Ba2S3 (I41md)
functional: HSEsol
calculated direct band gap: 2.53 eV
calculated Eg (with SOC): 2.52 eV
theoretical density: 4.43 g/cc
formation energy ΔEcp relative to the most competing phases: 44 meV/atom
experiment: density 4.13 g/cm³ (single crystal, X-ray density, X-ray diffraction)

ZrSnSi2O7 (C2)
functional: HSE06 hybrid DFT
calculated direct band gap: 4.22 eV
calculated Eg (with SOC): 4.19 eV
calculated direct band gap with SOC: 4.19 eV

CaFe2O4-type CaGa2O4
functional: PBE0
calculated direct band gap: 5.91 eV
calculated Eg (with SOC): 5.82 eV
theoretical density: 5.63 g/cc
formation energy ΔEcp relative to the most competing phases: 42 meV/atom

K3V2MoO8 (P-3m1)
functional: HSE06 hybrid DFT
calculated direct band gap: 2.36 eV